Simulation summary

## PrPdCd4 (Cmcm, No. 63)
r²SCAN results
remark: 4f moments left out
net magnetic moment per formula unit: 0.00 μB

## inverse perovskite Ce3InN
PBE results
net magnetic moment per formula unit: 2.41 μB

## ruthenia (RuO2) (I4/m, No. 87)
r²SCAN results
net magnetic moment per formula unit: 0.00 μB

## manganese(III) iodide (MnI3) (C2/m, No. 12)
r²SCAN+U+rVV10 results
net magnetic moment per formula unit: 4.0 μB

## Ba2RhO5 (Pnma, No. 62)
r²SCAN results
net magnetic moment per formula unit: 0.00 μB

## W3Ir (Pm-3n, No. 223)
r²SCAN results
net magnetic moment per formula unit: 0.00 μB

## Al3BC (P63cm, No. 185)
r²SCAN results
net magnetic moment per formula unit: 0.00 μB

## lead fluoride iodide (PbIF) (P4/nmm, No. 129)
HSE06+D3 results
net magnetic moment per formula unit: 0.00 μB

## YRhSi (I41md, No. 109)
r²SCAN results
net magnetic moment per formula unit: 0.00 μB

## La3Cu2GaO9 (P-3c1, No. 165)
r²SCAN+U results
net magnetic moment per formula unit: 0.00 μB

## IrNi4Ag (P3m1, No. 156)
HISS results
remark: another spin order may be lower
net magnetic moment per formula unit: 4.63 μB

## ThZnAsN (R-3m, No. 166)
r²SCAN results
net magnetic moment per formula unit: 0.00 μB

## Ca16Si3BiSbTe7 (P1, No. 1)
r²SCAN results
net magnetic moment per formula unit: 0.00 μB

## Ir2AgP2Br (I4/mmm, No. 139)
r²SCAN results
net magnetic moment per formula unit: 0.00 μB

## cation-ordered rock salt trilithium niobate
r²SCAN results
net magnetic moment per formula unit: 0.00 μB

## ScInF6 (R-3, No. 148)
r²SCAN results
net magnetic moment per formula unit: 0.00 μB

## Cu2Zn2VW3O16 (P2, No. 3)
r²SCAN results
net magnetic moment per formula unit: 3.00 μB

## Lu2Hf3N6 (C2/m, No. 12)
r²SCAN results
net magnetic moment per formula unit: 0.00 μB

## CdNiO2 (R-3m, No. 166)
LDA results
remark: other calculations of this phase find no net moment
net magnetic moment per formula unit: 1.95 μB

## K2SrZn2O4 (Pnna)
r²SCAN results
net magnetic moment per formula unit: 0.00 μB

## SrCaCdP2 (P3m1)
r²SCANh results
net magnetic moment per formula unit: 0.00 μB

## VNi14Ge (P4/mmm, No. 123)
r²SCAN results
net magnetic moment per formula unit: 6.21 μB

## Na2TaWO6 (R-3)
r²SCAN results
net magnetic moment per formula unit: 0.00 μB

## Bi3Se2S2 (C2/m, No. 12)
PBEsol results
net magnetic moment per formula unit: 0.00 μB

## Hf3TiN4 (I4/mmm)
PBEsol results
net magnetic moment per formula unit: 0.00 μB

## ScFePt2 (C2/m, No. 12)
PBEsol results
remark: another spin order may be lower
net magnetic moment per formula unit: 2.76 μB

## MgZn7Se8 (F-43m)
HSE06 results
net magnetic moment per formula unit: 0.00 μB

## MoTiCr2N4 (P2/m, No. 10)
LDA (VWN) results
remark: another spin order may be lower
net magnetic moment per formula unit: 3.84 μB

## ZrSnO4 (Cmmm)
HSE06 results
net magnetic moment per formula unit: 0.00 μB

## UScAl4 (F-43m, No. 216)
PBE results
net magnetic moment per formula unit: 0.00 μB

## OsAlCl6 (R-3m, No. 166)
PBEsol+SOC results
remark: not the ground state
net magnetic moment per formula unit: 0.00 μB

## HgBeTe2 (Pna21, No. 33)
r²SCAN+rVV10 results
net magnetic moment per formula unit: 0.00 μB